DFT results

YAgGa2 (Pnma); r²SCAN; interband part of Im ε(ω) at a photon energy of 3 eV 21; interband part of Im ε(ω) at a photon energy of 5 eV 6.3
perovskite-type TbRh3B; r²SCAN; interband part of Im ε(ω) at a photon energy of 3 eV 14; interband part of Im ε(ω) at a photon energy of 5 eV 11
PtTe2 (Cmcm); r2SCAN+rVV10; interband part of Im ε(ω) at a photon energy of 0.5 eV 15; interband part of Im ε(ω) at a photon energy of 0.75 eV 22; interband part of Im ε(ω) at a photon energy of 1 eV 29; interband part of Im ε(ω) at a photon energy of 1.25 eV 34; interband part of Im ε(ω) at a photon energy of 1.5 eV 33; interband part of Im ε(ω) at a photon energy of 2 eV 21
Sr2NiSn8 (P4/mmm); r²SCAN; interband part of Im ε(ω) at a photon energy of 3 eV 9.4; interband part of Im ε(ω) at a photon energy of 5 eV 4.5
In6GaSn5 (Immm); r²SCAN; interband part of Im ε(ω) at a photon energy of 3 eV 7.6; interband part of Im ε(ω) at a photon energy of 5 eV 1.7
Ba2Ag2Sn (C2/c); r²SCAN; interband part of Im ε(ω) at a photon energy of 3 eV 8.1; interband part of Im ε(ω) at a photon energy of 5 eV 4.6
ScTiFeCo (F-43m); r²SCAN; interband part of Im ε(ω) at a photon energy of 0.5 eV 23; interband part of Im ε(ω) at a photon energy of 0.75 eV 33; interband part of Im ε(ω) at a photon energy of 1 eV 35; interband part of Im ε(ω) at a photon energy of 1.25 eV 32; interband part of Im ε(ω) at a photon energy of 1.5 eV 26; interband part of Im ε(ω) at a photon energy of 2 eV 22
Ag5In (Cmmm); r²SCAN; interband part of Im ε(ω) at a photon energy of 0.5 eV 79; interband part of Im ε(ω) at a photon energy of 0.75 eV 29; interband part of Im ε(ω) at a photon energy of 1 eV 18; interband part of Im ε(ω) at a photon energy of 1.25 eV 9.7; interband part of Im ε(ω) at a photon energy of 1.5 eV 5.7; interband part of Im ε(ω) at a photon energy of 2 eV 4.0
La5YGa6 (Cmmm); r²SCAN; interband part of Im ε(ω) at a photon energy of 3 eV 11; interband part of Im ε(ω) at a photon energy of 5 eV 5.8
Pa3Be2Si4 (C2/m); r²SCAN; interband part of Im ε(ω) at a photon energy of 3 eV 18; interband part of Im ε(ω) at a photon energy of 5 eV 10
YNi2Cu (R-3m); r²SCAN; interband part of Im ε(ω) at a photon energy of 3 eV 10; interband part of Im ε(ω) at a photon energy of 5 eV 4.7
Mg3RhPt2 (P-3m1); r²SCAN; interband part of Im ε(ω) at a photon energy of 3 eV 9.2; interband part of Im ε(ω) at a photon energy of 5 eV 5.4
Ca2MgZnN (P4/mmm); r²SCAN; interband part of Im ε(ω) at a photon energy of 0.5 eV 50; interband part of Im ε(ω) at a photon energy of 0.75 eV 39; interband part of Im ε(ω) at a photon energy of 1 eV 21; interband part of Im ε(ω) at a photon energy of 1.25 eV 8.4; interband part of Im ε(ω) at a photon energy of 1.5 eV 3.9; interband part of Im ε(ω) at a photon energy of 2 eV 2.7
Sc2WRh5B2 (P4/mbm); r²SCAN; interband part of Im ε(ω) at a photon energy of 3 eV 22; interband part of Im ε(ω) at a photon energy of 5 eV 12
Sc3ZrC2Te2 (P3m1); r²SCAN; interband part of Im ε(ω) at a photon energy of 3 eV 9.4; interband part of Im ε(ω) at a photon energy of 5 eV 9.1
Zr2CuAu (Pmma); r²SCAN; interband part of Im ε(ω) at a photon energy of 3 eV 15; interband part of Im ε(ω) at a photon energy of 5 eV 9.6
Y3ScRu4 (P4/mmm); r²SCAN; interband part of Im ε(ω) at a photon energy of 3 eV 9.4; interband part of Im ε(ω) at a photon energy of 5 eV 11
InSnSe (P-3m1); r2SCAN+rVV10; interband part of Im ε(ω) at a photon energy of 0.5 eV 0.68; interband part of Im ε(ω) at a photon energy of 0.75 eV 1.1; interband part of Im ε(ω) at a photon energy of 1 eV 1.8; interband part of Im ε(ω) at a photon energy of 1.25 eV 1.9; interband part of Im ε(ω) at a photon energy of 1.5 eV 1.8; interband part of Im ε(ω) at a photon energy of 2 eV 3.3
AgTeSe2 (I4mm); r²SCAN; interband part of Im ε(ω) at a photon energy of 0.5 eV 101; interband part of Im ε(ω) at a photon energy of 0.75 eV 37; interband part of Im ε(ω) at a photon energy of 1 eV 18; interband part of Im ε(ω) at a photon energy of 1.25 eV 12; interband part of Im ε(ω) at a photon energy of 1.5 eV 13; interband part of Im ε(ω) at a photon energy of 2 eV 30
MgPt7Sn2P2 (I4/mmm); r²SCAN; interband part of Im ε(ω) at a photon energy of 0.5 eV 82; interband part of Im ε(ω) at a photon energy of 0.75 eV 72; interband part of Im ε(ω) at a photon energy of 1 eV 39; interband part of Im ε(ω) at a photon energy of 1.25 eV 27; interband part of Im ε(ω) at a photon energy of 1.5 eV 25; interband part of Im ε(ω) at a photon energy of 2 eV 27
Pd4Cu3In (I4/mmm); r²SCAN; interband part of Im ε(ω) at a photon energy of 3 eV 9.2; interband part of Im ε(ω) at a photon energy of 5 eV 5.1
Ag6Au5Bi (Cmmm); r²SCAN; interband part of Im ε(ω) at a photon energy of 0.5 eV 174; interband part of Im ε(ω) at a photon energy of 0.75 eV 80; interband part of Im ε(ω) at a photon energy of 1 eV 48; interband part of Im ε(ω) at a photon energy of 1.25 eV 31; interband part of Im ε(ω) at a photon energy of 1.5 eV 20; interband part of Im ε(ω) at a photon energy of 2 eV 10
Ca2Rh (I4/mmm); r2SCAN+rVV10; interband part of Im ε(ω) at a photon energy of 0.5 eV 23; interband part of Im ε(ω) at a photon energy of 0.75 eV 27; interband part of Im ε(ω) at a photon energy of 1 eV 20; interband part of Im ε(ω) at a photon energy of 1.25 eV 15; interband part of Im ε(ω) at a photon energy of 1.5 eV 15; interband part of Im ε(ω) at a photon energy of 2 eV 7.0
SrNi2B2 (Cmcm); r²SCAN; interband part of Im ε(ω) at a photon energy of 0.5 eV 42; interband part of Im ε(ω) at a photon energy of 0.75 eV 15; interband part of Im ε(ω) at a photon energy of 1 eV 8.4; interband part of Im ε(ω) at a photon energy of 1.25 eV 5.8; interband part of Im ε(ω) at a photon energy of 1.5 eV 5.9; interband part of Im ε(ω) at a photon energy of 2 eV 11